r2SCAN run on CaLa14Al [P4/mmm] finished: energy above the convex hull = 44 meV per atom, E_coh = 3.82 eV per atom, DOS(EF) = 1.24 per eV per atom, bare electronic specific heat coefficient γ = 46.9 mJ/(mol K²), density ρ = 5.79 g/cm³
r2SCAN run on Ba2CuPoO6 [Fm-3m] finished: energy above the convex hull = 0.0 meV per atom, E_coh = 4.52 eV per atom, DOS(EF) = 0.07 per eV per atom, bare electronic specific heat coefficient γ = 1.7 mJ/(mol K²), density ρ = 7.59 g/cm³, formation energy per atom including spin-orbit coupling = -1.735 eV per atom
r2SCAN+U, quasi-harmonic to first order, at constant pressure, with the electrons' part, if any run on Mg2NiO3 [C2/m] finished: isobaric heat capacity Cp at 300 K from r2SCAN with a Hubbard U correction = 115.8 J/(mol K)
PBEsol+DMFT run on TiSe2 [P42/mnm] finished: γel = 0.555 mJ/(mol K²)
PBEsol+DMFT run on Cr6SnPb [Pm-3] finished: γel = 24.704 mJ/(mol K²)
r2SCAN run on Na6CdGe2 [C2/m] finished: energy above the convex hull = 0.0 meV per atom, E_coh = 1.85 eV per atom, DOS(EF) = 0.03 per eV per atom, bare electronic specific heat coefficient γ = 0.63 mJ/(mol K²), density ρ = 2.80 g/cm³
r2SCAN run on YPt2Ga2 [I4/mmm] finished: energy above the convex hull = 55 meV per atom, E_coh = 5.23 eV per atom, DOS(EF) = 0.50 per eV per atom, bare electronic specific heat coefficient γ = 5.85 mJ/(mol K²), density ρ = 11.05 g/cm³, formation energy per atom including spin-orbit coupling = -0.981 eV per atom
PBEsol+DMFT run on CrCo2 [Cm] finished: γel = 15.006 mJ/(mol K²)
r2SCAN run on Ta4CoNi [P4/mcc] finished: energy above the convex hull = 0.0 meV per atom, E_coh = 7.08 eV per atom, DOS(EF) = 0.98 per eV per atom, bare electronic specific heat coefficient γ = 13.80 mJ/(mol K²), density ρ = 15.14 g/cm³, formation energy per atom including spin-orbit coupling = -0.229 eV per atom
r2SCAN+rVV10 run on an amorphous solid of 34.0% N, 66.0% Si by atoms, at 3.3 g/cm³ (remark: a learned potential made the glass; the glass is under strong stress) finished: vibrational entropy at 300 K = 1.71 k_B per atom, ZPE = 90.3 meV per atom
r2SCAN run on Sr2Pt4InAl3 [P-4m2] finished: energy above the convex hull = 33 meV per atom, E_coh = 4.94 eV per atom, DOS(EF) = 0.45 per eV per atom, bare electronic specific heat coefficient γ = 10.6 mJ/(mol K²), density ρ = 9.30 g/cm³, formation energy per atom including spin-orbit coupling = -0.966 eV per atom
PBEsol+DMFT run on Mn4Fe3CoAl4 [I4mm] finished: γel = 157.0 mJ/(mol K²)
r2SCAN run on Ba2Pd4SnAs3 [P-4m2] finished: energy above the convex hull = 56 meV per atom, E_coh = 4.03 eV per atom, DOS(EF) = 0.54 per eV per atom, bare electronic specific heat coefficient γ = 12.8 mJ/(mol K²), density ρ = 7.93 g/cm³, formation energy per atom including spin-orbit coupling = -0.794 eV per atom
r2SCAN run on ZrNbGe [I4/mmm] finished: energy above the convex hull = 0.0 meV per atom, E_coh = 6.11 eV per atom, DOS(EF) = 0.45 per eV per atom, bare electronic specific heat coefficient γ = 3.15 mJ/(mol K²), density ρ = 7.63 g/cm³
r2SCAN run on YZrGa4 [Immm] finished: energy above the convex hull = 62 meV per atom, E_coh = 4.17 eV per atom, DOS(EF) = 0.31 per eV per atom, bare electronic specific heat coefficient γ = 4.32 mJ/(mol K²), density ρ = 6.65 g/cm³
r2SCAN run on Sr2Pt3Sn4Ge [P-4m2] finished: energy above the convex hull = 43 meV per atom, E_coh = 4.48 eV per atom, DOS(EF) = 0.37 per eV per atom, bare electronic specific heat coefficient γ = 8.8 mJ/(mol K²), density ρ = 9.16 g/cm³, formation energy per atom including spin-orbit coupling = -0.702 eV per atom
r2SCAN, harmonic run on La2(CN2)3 [C2/c] finished: high-to-low edge ratio of the lowest-lying vibrational band gap at the r2SCAN level (1 if no gap opens) = 1.46, zero-point energy EZP from r2SCAN phonons = 104.4 meV per atom, S_vib(298 K, r2SCAN) = 210 J/(mol K)
r2SCAN run on BiVS2 [P-1] finished: energy above the convex hull = 53 meV per atom, E_coh = 4.04 eV per atom, DOS(EF) = 0.27 per eV per atom, bare electronic specific heat coefficient γ = 2.56 mJ/(mol K²), density ρ = 6.17 g/cm³, formation energy per atom including spin-orbit coupling = -0.809 eV per atom
a learned potential, harmonic, on a structure that the potential relaxed and DFT didn't run on BeZr6I12 [R-3], element: Be finished: first phononic band gap edge ratio from a machine-learned interatomic potential (upper/lower, 1 when there is no gap) = 1.06, zero-point vibrational energy (ZPVE) from a machine-learning interatomic potential = 26.5 meV per atom, vibrational contribution to the entropy at T = 298 K (ML potential) = 787 J/(mol K), MLIP-predicted mean beryllium phonon frequency = 603 cm-1, one-dimensional root-mean-square displacement of beryllium at 298 K (MLIP) = 0.098 Å
r2SCAN run on K4LiPu3O8 [R-3m] finished: energy above the convex hull = 38 meV per atom, E_coh = 4.94 eV per atom, DOS(EF) = 0.52 per eV per atom, bare electronic specific heat coefficient γ = 19.7 mJ/(mol K²), density ρ = 6.49 g/cm³, formation energy per atom including spin-orbit coupling = -2.620 eV per atom
PET-OMAD-S (machine-learned potential) run on SnGeSi2O8 [Cmm2] finished: frequency of the lowest Γ-point optical mode (negative values denote imaginary frequencies) = 154.9 cm-1, αV/3 (300 K) = 5.221 ×10⁻⁶ K⁻¹, thermodynamic Grüneisen parameter γth at 300 K = 1.238, Cp at 300 K = 199.0 J/(mol K), S(298.15 K) = 151.7 J/(mol K)
r2SCAN run on CeCr6S8 [R-3] finished: energy above the convex hull = 41 meV per atom, E_coh = 4.37 eV per atom, DOS(EF) = 0.20 per eV per atom, bare electronic specific heat coefficient γ = 7.0 mJ/(mol K²), density ρ = 4.26 g/cm³
r2SCAN run on AgCrTiS4 [I212121] finished: S_vib(50 K) = 21.0 J/(mol K), S_vib(100 K) = 63.0 J/(mol K), S_vib(200 K) = 142.8 J/(mol K), S_vib(298 K) = 202.3 J/(mol K), S_vib(600 K) = 317.8 J/(mol K), S_vib(1000 K) = 405.3 J/(mol K)
PET-OMat, harmonic, at constant volume, on a structure that the potential relaxed and DFT didn't run on In2RuO5 [Pnma] finished: harmonic phonon heat capacity at 298 K calculated with a machine-learned potential = 158.4 J/(mol K)
PBEsol+DMFT run on Zr2CoNi [P21/m], (100) surface, 9.8 Å film finished: γel = 7.804 mJ/(mol K²)
PBEsol+DMFT run on Ni2As [P4/nmm] finished: γel = 7.944 mJ/(mol K²)
PBEsol+DMFT run on VRe3Te8 [R-3m] finished: γel = 26.08 mJ/(mol K²)
r2SCAN run on Nb6InGa [R-3] finished: energy above the convex hull = 48 meV per atom, E_coh = 5.61 eV per atom, DOS(EF) = 1.26 per eV per atom, bare electronic specific heat coefficient γ = 23.76 mJ/(mol K²), density ρ = 8.58 g/cm³
r2SCAN, harmonic run on ScVCoB6 [Pbam] finished: high-to-low edge ratio of the lowest-lying vibrational band gap at the r2SCAN level (1 if no gap opens) = 1.08, zero-point energy EZP from r2SCAN phonons = 96.7 meV per atom, S_vib(298 K, r2SCAN) = 99.9 J/(mol K)
r2SCAN run on Ti2N2O [I4/mmm] finished: frequency of the lowest Γ-point optical mode (negative values denote imaginary frequencies) = 208.5 cm-1, thermodynamic Grüneisen parameter γth at 300 K = 0.414, Cp at 300 K = 88.10 J/(mol K), S(298.15 K) = 78.75 J/(mol K)
r2SCAN run on SrRh2Sb [R-3m] finished: energy above the convex hull = 53 meV per atom, E_coh = 4.41 eV per atom, DOS(EF) = 0.50 per eV per atom, bare electronic specific heat coefficient γ = 4.72 mJ/(mol K²), density ρ = 7.45 g/cm³, formation energy per atom including spin-orbit coupling = -0.599 eV per atom
r2SCAN run on BaCoN3 [C2/m] finished: S_vib(50 K) = 18.5 J/(mol K), S_vib(100 K) = 47.5 J/(mol K), S_vib(200 K) = 94.0 J/(mol K), S_vib(298 K) = 129.0 J/(mol K), S_vib(600 K) = 201.5 J/(mol K), S_vib(1000 K) = 260.5 J/(mol K)